compound  symmetry  case  theory  remark  result  experimental value
KFe(HPO3)2  P63mc  -  r2SCAN+U  -  CV,m at 50 K 38 J/(mol K); CV,m at 100 K 89 J/(mol K); CV,m at 200 K 148 J/(mol K); CV,m at 298 K 182 J/(mol K); CV,m at 600 K 242 J/(mol K); CV,m at 1000 K 271 J/(mol K)  -
TiVO3 (titanium vanadium oxide)  R-3  -  hybrid HSE06, quasi-harmonic to first order, at constant pressure, with the electrons' part, if any  -  constant-pressure heat capacity Cp at room temperature (HSE06) 94.5 J/(mol K)  -
LaMg2Ga4 intermetallic  Immm  -  r2SCAN  -  distance to the convex hull 11 meV per atom; crystal binding energy relative to isolated atoms 3.12 eV/atom; density of states at the Fermi level 0.39 per eV per atom; unenhanced Sommerfeld coefficient γ 6.37 mJ/(mol K²); mass per unit volume 5.06 g/cm3  -
Mg2Ag5 intermetallic  C2/c  -  r2SCAN  -  distance to the convex hull 22 meV per atom; crystal binding energy relative to isolated atoms 2.66 eV/atom; density of states at the Fermi level 0.27 per eV per atom; unenhanced Sommerfeld coefficient γ 4.48 mJ/(mol K²); mass per unit volume 7.93 g/cm3  -
PdSnS (palladium tin sulfide)  Pca21  -  r2SCAN  -  CV,m at 50 K 18.9 J/(mol K); CV,m at 100 K 43.8 J/(mol K); CV,m at 200 K 63.9 J/(mol K); CV,m at 298 K 69.3 J/(mol K); CV,m at 600 K 73.5 J/(mol K); CV,m at 1000 K 74.4 J/(mol K)  -
Hf4VS6Se4  P3m1  on the lattice of Hf4ZrS6Se4  PBEsol+DMFT  -  coefficient of the T-linear term in the electronic heat capacity 88.75 mJ/(mol K²)  -
Ca3Pd2Sb4 (calcium palladium antimonide)  C2/m  -  r2SCAN+rVV10  -  distance to the convex hull 55 meV per atom; crystal binding energy relative to isolated atoms 3.84 eV/atom; density of states at the Fermi level 0.42 per eV per atom; unenhanced Sommerfeld coefficient γ 8.82 mJ/(mol K²); mass per unit volume 6.09 g/cm3; spin-orbit-corrected formation energy per atom -0.872 eV/atom  -
Fe2NiPdN (iron nickel palladium nitride)  P4/mmm  -  r2SCAN  -  distance to the convex hull 0.0 meV per atom; crystal binding energy relative to isolated atoms 4.73 eV/atom; density of states at the Fermi level 0.63 per eV per atom; unenhanced Sommerfeld coefficient γ 7.40 mJ/(mol K²); mass per unit volume 8.60 g/cm3  -
Y3TiB8 (yttrium titanium boride)  P6/mmm  -  PET-OMAD-S (machine-learned potential)  -  directionally averaged linear coefficient of thermal expansion (CTE) at room temperature 5.631 ppm/°C; heat-capacity-weighted average of the mode Grüneisen parameters at room temperature 1.137; heat capacity Cp at room temperature 206.2 J/(mol K); entropy at 298.15 K 162.5 J/(mol K)  -
Cu2Ge3O8  C2/m  -  r2SCAN  -  S_vib(50 K) 9 J/(mol K); S_vib(100 K) 43 J/(mol K); S_vib(200 K) 129 J/(mol K); S_vib(298 K) 212 J/(mol K); S_vib(600 K) 400 J/(mol K); S_vib(1000 K) 556 J/(mol K)  -
K2EuIrO6  Fm-3m  -  r2SCAN  -  distance to the convex hull 3 meV per atom; crystal binding energy relative to isolated atoms 4.51 eV/atom; density of states at the Fermi level 0.46 per eV per atom; unenhanced Sommerfeld coefficient γ 10.8 mJ/(mol K²); mass per unit volume 5.97 g/cm3; spin-orbit-corrected formation energy per atom -1.722 eV/atom  -
amorphous Ge47S30Te23  -  -  r2SCAN+rVV10  a learned potential made the glass  vibrational entropy S_vib at room temperature 4.59 k_B per atom; zero-point energy 29.9 meV per atom  -
NaBeAs  P63/mmc  -  r2SCAN  -  CV,m at 50 K 16.2 J/(mol K); CV,m at 100 K 36.9 J/(mol K); CV,m at 200 K 55.2 J/(mol K); CV,m at 298 K 63.6 J/(mol K); CV,m at 600 K 71.4 J/(mol K); CV,m at 1000 K 73.5 J/(mol K)  -
orthorhombic indium(III) tungstate (In2W3O12)  -  -  r2SCAN  -  CV,m at 50 K 85 J/(mol K); CV,m at 100 K 172 J/(mol K); CV,m at 200 K 269 J/(mol K); CV,m at 298 K 318 J/(mol K); CV,m at 600 K 384 J/(mol K); CV,m at 1000 K 408 J/(mol K)  -
Ti2CoAg intermetallic  P4/mmm  -  r2SCAN  -  distance to the convex hull 117 meV per atom; crystal binding energy relative to isolated atoms 4.35 eV/atom; density of states at the Fermi level 0.81 per eV per atom; unenhanced Sommerfeld coefficient γ 7.60 mJ/(mol K²); mass per unit volume 7.16 g/cm3  -
La3Hf intermetallic  I4/mmm  -  r2SCAN  -  distance to the convex hull 212 meV per atom; crystal binding energy relative to isolated atoms 4.33 eV/atom; density of states at the Fermi level 1.21 per eV per atom; unenhanced Sommerfeld coefficient γ 11.44 mJ/(mol K²); mass per unit volume 7.78 g/cm3; spin-orbit-corrected formation energy per atom 0.214 eV/atom  -
amorphous antimony-selenium-sulfur (5 at.% Sb, 61 at.% Se and 34 at.% S)  -  -  r2SCAN+rVV10  a learned potential made the glass  vibrational entropy S_vib at room temperature 4.94 k_B per atom; zero-point energy 29.9 meV per atom  -
Rb3PtP2 (rubidium platinum phosphide)  C2/c  -  r2SCAN+rVV10  -  distance to the convex hull 53 meV per atom; crystal binding energy relative to isolated atoms 3.13 eV/atom; density of states at the Fermi level 0.13 per eV per atom; unenhanced Sommerfeld coefficient γ 1.80 mJ/(mol K²); mass per unit volume 4.57 g/cm3; spin-orbit-corrected formation energy per atom -0.501 eV/atom  -
Sr2BiGaS5 (strontium bismuth gallium sulfide)  Cmc21  -  r2SCAN+rVV10  -  CV,m at 50 K 67.5 J/(mol K); CV,m at 100 K 137.7 J/(mol K); CV,m at 200 K 192.6 J/(mol K); CV,m at 298 K 208.8 J/(mol K); CV,m at 600 K 220.5 J/(mol K); CV,m at 1000 K 223.2 J/(mol K)  -
roquesite (copper indium disulfide) (CuInS2)  -  -  r2SCAN  -  directionally averaged linear coefficient of thermal expansion (CTE) at room temperature 8.254 ppm/°C; heat-capacity-weighted average of the mode Grüneisen parameters at room temperature 1.007; heat capacity Cp at room temperature 92.28 J/(mol K); entropy at 298.15 K 133.32 J/(mol K)  -
Cu9Al4 with 14/36 of the Cu sublattice occupied by Ni  -  -  r2SCAN  it fails the test of stability  reaction volume change ΔV/V0 (elements → compound) -5.25 %; enthalpy of formation from the elements -0.335 eV/atom; energy with respect to the most stable combination of other phases 0.060 eV/atom  -
Ta2Al2KRbO6F6  Imm2  element: K  a learned potential, harmonic, at constant volume, without any electrons' part, on a structure that the potential relaxed and DFT didn't  -  harmonic phonon heat capacity at 298 K calculated with a machine-learned potential 344 J/(mol K)  -
hcp hafnium metal  -  -  Eliashberg theory (on r2SCAN's linear response, with PBEsol's spin-orbit correction)  -  electronic heat capacity coefficient calculated with r2SCAN, after any correction for spin-orbit interaction 2.16 mJ/(mol K²); anisotropic Eliashberg Tc with the r2SCAN functional (incl. SOC correction, if any) 0.2 K; electron-phonon interaction constant λ 0.39; superconducting critical temperature Tc from the isotropic Eliashberg equations 0.2 K; r2SCAN London penetration depth λL in the clean limit, including any SOC correction 57 nm; coherence length ξ of the defect-free superconductor from r2SCAN, with any correction for spin-orbit interaction 2604 nm  Sommerfeld coefficient = 2.16 mJ/(mol K²) (hex), electron–phonon coupling constant = 0.34 (empirical, from tunnelling, Tc and specific heat), superconducting temperature = 0.13 K (crystalline bulk element, uncharged)
HfSrGeO5  C2/c  -  r2SCAN  -  CV,m at 50 K 29.6 J/(mol K); CV,m at 100 K 71.2 J/(mol K); CV,m at 200 K 124.8 J/(mol K); CV,m at 298 K 152.8 J/(mol K); CV,m at 600 K 184.0 J/(mol K); CV,m at 1000 K 193.6 J/(mol K)  -